DFT results

MgBrI (space group P3m1)
functional: PBE+D3(BJ)
cell volume (Z = 1): 89.80 Å³

HfTl2MgTe4 (space group #125)
functional: vdW-DF2
volume of the conventional unit cell: 616.3 Å³
number of atoms in the cell: 16

HfO2 (space group P42/nmc)
functional: vdW-DF-cx
unit-cell volume: 66.24 Å³
number of formula units Z: 2

Nb3TaN5 (space group #8)
functional: PET-MAD-S 1.6 (machine-learned potential)
volume of the conventional unit cell: 202.2 Å³
number of atoms in the cell: 18